Simulation summary

Th₄Pd₅Bi intermetallic (Immm) was studied in DFT-PBE, where its magnetic moment equals 0.00 μB/formula unit. cadmium tin phosphide (CdSn₅P₄) (I4/m) was studied in DFT-PBEsol, where its magnetic moment equals 0.00 μB/formula unit. Within DFT-r2SCAN, lanthanum manganese iron silicide (La₂MnFeSi₂) (P4̄m2) (remark: the magnetic order is undecided) is found to have a magnetic moment of 1.09 μB/formula unit. SrCoAl₄ intermetallic (Pmma) was studied in DFT-r2SCAN, where its magnetic moment equals 0.00 μB/formula unit. Within DFT-r2SCAN, CoCuNiPtRu₄ (I4mm) (remark: another spin order may be lower) is found to have a magnetic moment of 4.10 μB/formula unit. Within optPBE-vdW, NiRu₃Co₄ intermetallic (C222) (remark: another spin order may be lower) is found to have a magnetic moment of 4.48 μB/formula unit. Within DFT-r2SCAN, magnesium mercury arsenide (MgHgAs₈) (P2₁) is found to have a magnetic moment of 0.00 μB/formula unit. Within r2SCAN+rVV10, CsCuCd3S4 (P3m1) is found to have a magnetic moment of 0.00 μB/formula unit. NbVRh₄Sn₂ intermetallic (Cmmm) was studied in AM05 (remark: not the ground state), where its magnetic moment equals 1.78 μB/formula unit. Zr₂TiNbAl₂ intermetallic (P6̄m2) was studied in DFT-r2SCAN, where its magnetic moment equals 0.00 μB/formula unit. Within DFT-r2SCAN, thorium niobium germanide (ThNbGe) (I4/mmm) is found to have a magnetic moment of 0.00 μB/formula unit. CaMn2O4 (Fdd2) was studied in DFT-r2SCAN, where its magnetic moment equals 0.00 μB/formula unit. Within DFT-HSE06, iron molybdenum oxide (Fe₂MoO₆) (Cmc2₁) is found to have a magnetic moment of 0.00 μB/formula unit. calcium manganese oxide (Ca₄Mn₃O₁₀) (I4/mmm) was studied in DFT-r2SCAN (remark: another spin order may be lower), where its magnetic moment equals 3.03 μB/formula unit. Within r2SCAN+rVV10, TiReS3Se (R3m) (remark: another spin order may be lower) is found to have a magnetic moment of 0.73 μB/formula unit. Within DFT-HSE06, calcium magnesium aluminum oxide (CaMgAl₄O₈) (P2₁/m) is found to have a magnetic moment of 0.00 μB/formula unit. Na₅AuBi₂ intermetallic (I4/mcm) was studied in r2SCAN+rVV10, where its magnetic moment equals 0.00 μB/formula unit. Within DFT-r2SCAN, titanium cadmium boride (Ti₅CdB₈) (P6̄m2) is found to have a magnetic moment of 0.00 μB/formula unit. Within DFT-r2SCAN, LiSrIrH6 (F-43m) is found to have a magnetic moment of 0.00 μB/formula unit. Within DFT-r2SCAN, BaFMgP (P4/nmm) is found to have a magnetic moment of 0.00 μB/formula unit. cesium hexafluorophosphate (F4̄3m) was studied in DFT-r2SCAN, where its magnetic moment equals 0.00 μB/formula unit. magnesium vanadium germanide (MgVGe) (I4/mmm) was studied in DFT-r2SCAN, where its magnetic moment equals 0.00 μB/formula unit. indium bismuth phosphide (In₂BiP) (I4̄2d) was studied in DFT-r2SCAN, where its magnetic moment equals 0.00 μB/formula unit. Ca₂IN (R3̄m) was studied in r2SCAN+rVV10, where its magnetic moment equals 0.00 μB/formula unit.